{"formula": "monoclinic Ag₂AlTe₃", "sg": "Cc, monoclinic", "case": "neutral Al-site vacancy (V_Al), 36-atom cell", "xc": "r2SCAN", "density of states within about 0.4 eV of the Fermi energy [states/eV per atom]": 0.520}
{"formula": "tetragonal Mg₄Sc₃TiRh₄Pt₄", "sg": "P4̄2m, tetragonal", "xc": "PBEsol", "density of states within about 0.4 eV of the Fermi energy [states/eV per atom]": 0.422}
{"formula": "tetragonal MnFe₃Ni₂", "sg": "P4mm, tetragonal", "case": "Pt atom occupying a Ni lattice site (Pt_Ni) (next to 6 Fe, 4 Mn and 4 Ni), 25% Pt", "xc": "PBEsol", "density of states within about 0.4 eV of the Fermi energy [states/eV per atom]": 1.157, "spin polarization P close to the Fermi level [%]": -33.85, "M_tot per cell [μB]": 24.98, "largest on-site spin moment [μB]": 3.147}
{"formula": "orthorhombic ordered Sc₇Hf₀.₅Ti₀.₅", "sg": "Amm2, orthorhombic", "xc": "rMS-RPBEl", "density of states within about 0.4 eV of the Fermi energy [states/eV per atom]": 1.571}